compound & symmetry & theory & result \\
\hline
Li$_4$C$_2$PN$_3$ & Amm2, no. 38 & PBEsol & conventional cell volume 287.3 Å³; number of formula units Z 2; volume per atom 14.37 Å³ \\
ScHfGa$_3$ & Cmcm, no. 63 & r2SCAN & conventional cell volume (20 atoms) 356.6 Å³; volume per atom 17.83 Å³ \\
YTe$_3$ & Cmcm, no. 63 & rVV10 & unit cell volume (Z = 4) 502.1 Å³ \\
Pd$_2$AuZn$_3$ & P4/mmm, no. 123 & PET-OMAD-S (machine-learned potential) & unit-cell volume 85.38 Å³; number of atoms in the cell 6; volume per atom 14.23 Å³ \\
Ca$_3$In$_4$O$_9$ & R32, no. 155 & r2SCAN & cell volume (hexagonal axes) 667.3 Å³; number of formula units Z 3; volume per atom 13.90 Å³ \\
RbGeBi & P6$_3$mc, no. 186 & r2SCAN & unit cell volume (Z = 2) 218.0 Å³; volume per atom 36.34 Å³ \\
CeAl4C4 & I4/m & r2SCAN & volume of the unit cell 221.8 Å³; number of formula units Z 2; volume per atom 12.32 Å³ \\
Tm$_2$S$_3$ & Ia$\bar{3}$, no. 206 & vdW-DF3-opt2 & volume of the unit cell 1923 Å³; number of atoms in the cell 80 \\